First-principles data

Compound, Space group, Method, Néel temperature excluding 4f moments [K], Mean-field transition temperature T_MF without 4f moments [K], θ_CW without 4f moments [K], Magnon band width [meV], Spin-wave velocity along the fastest direction [km/s]
BaEr2CuO5, Pnma, r2SCAN+U, 15, 28, -31, 16, 12